Simulation summary

1. Rb₂FePu₃O₁₂ (rubidium iron plutonium oxide) in C2/m, No. 12: r²SCAN mh* (12° from a*) 3.4 m₀, hole effective mass along the b axis 5.7 m₀, mh at 12° to [001] 14 m₀
2. C16H26B2N2O8 in P1: r2SCAN+rVV10 [101̄] hole mass 7.3 m₀, effective hole mass along a direction 3 degrees from the crystallographic b axis 20 m₀
3. Br₅ClNa₆ in C2/m, No. 12: r2SCAN+rVV10 effective hole mass along a direction 8° from the a axis 2.1 m₀, hole effective mass along the b axis 2.6 m₀, mh* (8° from c*) 4.2 m₀
4. Cs₆FH₅ in C2/m, No. 12: r2SCAN+rVV10 mh* (3° from c*) 1.0 m₀, effective hole mass along a direction 3° from the a axis 1.1 m₀, hole effective mass along the b axis 1.9 m₀
5. Li₃PaO₄ (lithium protactinium oxide) in I4/mmm, No. 139: r²SCAN hole effective mass in the ab plane 3.5 m₀, hole mass parallel to the c-axis 0.92 m₀
6. K₃Bi₂CrSe₆ (potassium bismuth chromium selenide) in C2/m, No. 12: r2SCAN+rVV10 hole effective mass along the b axis 0.81 m₀, effective mass of holes in the a direction 1.2 m₀
7. Ba₂Cu₂CmNbO₈ in P4/mmm, No. 123: r²SCAN hole effective mass in the ab plane 2.6 m₀
8. MnWO₃ (manganese tungsten oxide) in R3̄, No. 148: r2SCAN+U hole effective mass in the ab plane 2.3 m₀, hole mass parallel to the c-axis 7.7 m₀
9. MnS₆Te₂ in C2/m, No. 12: r2SCAN+rVV10 mh* (10° from c*) 0.17 m₀, effective hole mass along a direction 10° from the a axis 1.1 m₀, hole effective mass along the b axis 1.2 m₀
10. KHgRu₂O₈ (potassium mercury ruthenium oxide) in P1̄, No. 2: r²SCAN effective mass of holes in a direction inclined at 3° to [110] 3.1 m₀, [11̄0] hole mass 5.3 m₀, effective mass of holes along c* 19 m₀
11. CaCl₂Cu₂O₄Sr₂ in I4/mmm, No. 139: r²SCAN hole effective mass in the ab plane 0.34 m₀
12. Ag₂AsBr₆K in R3, No. 146: r2SCAN+rVV10 hole effective mass in the ab plane 1.8 m₀, hole mass parallel to the c-axis 1.2 m₀